DFT results

Calculations on the (201) surface of U2Pt2In (P4/mbm) (ending in Pt over U) with DFT-r2SCAN yield a tensile surface stress averaged over directions of 0.8 N/m.
Calculations on ordered BaSe₀.₈Te₀.₂ (I4/m, tetragonal) with PET-OMat-S+D3(BJ) (machine-learned potential) yield a shear modulus (Hill average) of 20.51 GPa, a Young's modulus (Hill average) of 51.81 GPa, an elastic constant C11 of 78.15 GPa, an elastic constant C12 of 20.26 GPa, an elastic constant C13 of 11.12 GPa and an elastic constant C33 of 86.52 GPa.
Calculations on Sr₂AgIn₄Al₃ (P4̄m2, tetragonal) with DFT-r2SCAN yield a unscreened plasma energy of free electrons of 4.32 eV, a least unscreened plasma energy over polarisations of 2.26 eV, a lowest plasmon of 11.57 eV, a sunlight absorbed by an opaque piece of 39 %, a daylight through a 10 nm film of 16 % and a width of hyperbolic range of 0.00 eV.
Calculations on La migration by the vacancy mechanism in InP (F-43m) (zinc-blende, on In's site, paired with a vacancy of In, charge -3) with DFT-r2SCAN (remark: The r2SCAN search in 216 sites also met a path whose top is at only about 1.9 eV) yield a migration barrier (in all three dimensions) of 2.10 eV.